First-principles data

Task: estimate the DFT-r2SCAN result for Co8Cu2In5Ti5 (space group I4/m, No. 87).
Answer: cell volume V 570.4 Å³ and number of formula units Z 2

Q: What does AM05 give for face-centered cubic potassium?
A: The cell volume V (4 atoms) is 250.5 Å³ and the volume per atom is 62.63 Å³.

Task: estimate the DFT-PBEsol result for yttrium tantalate (space group Cmmm, No. 65).
Answer: cell volume V (12 atoms) 157.7 Å³

Task: estimate the DFT-r2SCAN result for Au3O6Pb (space group R-3, No. 148).
Answer: cell volume V (hexagonal axes, 60 atoms) 993.6 Å³